DFT results

Formula  Symmetry  Theory  Result
K3Na6AsP2  Immm  LDA  volume of the conventional unit cell 530.7 Å³; number of formula units Z 2
body-centered cubic palladium  -  r2SCAN-L  unit-cell volume 30.78 Å³; number of atoms in the cell 2; volume per atom 15.39 Å³